formula	space group	method	result
orthorhombic NaAgAu2Ti2O6	Cmcm, orthorhombic	r²SCAN	conventional cell volume (48 atoms) 618.2 Å³; volume per atom 12.88 Å³
cubic K3ScI6	Fm-3m, cubic	SevenNet-0 (machine-learned potential)	conventional cell volume 1939 Å³; number of formula units Z 4
cubic Co2MnGe	Fm-3m, cubic	PET-OMat-S (machine-learned potential)	conventional cell volume (16 atoms) 188.7 Å³; volume per atom 11.79 Å³
Cs2Tb2NpSe6	C2/m	r2SCAN+rVV10	conventional cell volume 761.9 Å³; number of formula units Z 2; volume per atom 34.63 Å³
rhombohedral LiYS2	R-3m, rhombohedral	WC	conventional cell volume (hexagonal axes, Z = 3) 236.2 Å³
rhombohedral CaPt3	R-3m, rhombohedral	r²SCAN	conventional cell volume (hexagonal axes, 36 atoms) 660.6 Å³
Ta3NbZn4	I4mm	GGA-PBEsol	conventional cell volume 260.4 Å³; number of formula units Z 2; volume per atom 16.28 Å³
tetragonal Tl2HgSiTe4	I-42m, tetragonal	r2SCAN+rVV10	conventional cell volume (Z = 2) 502.9 Å³
WFeIr2	P4/mmm	HSE	conventional cell volume 53.60 Å³; number of formula units Z 1
CoTe	P63/mmc	SevenNet-0 (machine-learned potential)	conventional cell volume (Z = 2) 70.03 Å³; volume per atom 17.51 Å³
orthorhombic Ru2CuAl3	Cmmm, orthorhombic	OFR2	conventional cell volume 156.5 Å³; number of atoms in the cell 12; volume per atom 13.04 Å³
triclinic K2Mo2O3(O2)4·4H2O	P-1, triclinic	r²SCAN	conventional cell volume (54 atoms) 634.5 Å³; volume per atom 11.75 Å³
tetragonal In4SbAs2P	P-42m, tetragonal	PBE+D3	conventional cell volume 240.1 Å³; number of formula units Z 1
hexagonal TaVH2Se4	P-6m2, hexagonal	r²SCAN	conventional cell volume 135.0 Å³; number of atoms in the cell 8
tetragonal Al4NPAs2	P-42m, tetragonal	r²SCAN	conventional cell volume (Z = 1) 147.2 Å³
monoclinic Zn4S3Se	Cm, monoclinic	GGA-PBEsol	conventional cell volume (16 atoms) 319.2 Å³
tetragonal BaCaMg2P2F2	P4/nmm, tetragonal	r²SCAN	conventional cell volume 320.5 Å³; number of formula units Z 2
tetragonal Zr2OsCu	P4/mmm, tetragonal	GGA-PBE	conventional cell volume 70.58 Å³; number of atoms in the cell 4
trigonal Mg2HgSeTe2	P3m1, trigonal	WC	conventional cell volume 191.4 Å³; number of formula units Z 1
Cd2Sb2O7	P3121	r²SCAN	conventional cell volume (66 atoms) 821.0 Å³
hexagonal Ba3CuZnSb3	P-6, hexagonal	r²SCAN	conventional cell volume 270.6 Å³; number of formula units Z 1; volume per atom 33.82 Å³
tetragonal KMnOCl2	P4/mmm, tetragonal	r2SCAN+U+rVV10	conventional cell volume (5 atoms) 93.75 Å³; volume per atom 18.75 Å³
cubic ThRhAs	P-43m, cubic	SevenNet-l3i5 (machine-learned potential)	conventional cell volume 277.6 Å³; number of formula units Z 4
orthorhombic Sr2OCl2	Cmmm, orthorhombic	GGA-PBEsol	conventional cell volume (10 atoms) 233.4 Å³
orthorhombic BaHg2	Imma, orthorhombic	PET-OMat-S (machine-learned potential)	conventional cell volume 400.2 Å³; number of formula units Z 4
tetragonal YMg30MnO32	P4/mmm, tetragonal	r2SCAN+U	conventional cell volume (64 atoms) 617.0 Å³
orthorhombic VW	Cmmm, orthorhombic	SOGGA11	conventional cell volume (Z = 2) 60.54 Å³
Fr2NbSeCl5	I4mm	PET-MAD-S 1.6 (machine-learned potential)	conventional cell volume 572.5 Å³; number of atoms in the cell 18
monoclinic RbSr3Cu11CoO16	C2/m, monoclinic	HSE	conventional cell volume 898.6 Å³; number of formula units Z 2
orthorhombic CaAgAu3P2	Amm2, orthorhombic	PET-MAD-S 1.6 (machine-learned potential)	conventional cell volume 532.6 Å³; number of formula units Z 4
Ca2CuAu	Cmmm	vdW-DF3-opt1	conventional cell volume 175.3 Å³; number of formula units Z 2
monoclinic Ga4Se5S	Cm, monoclinic	Hartree-Fock	conventional cell volume (20 atoms) 604.2 Å³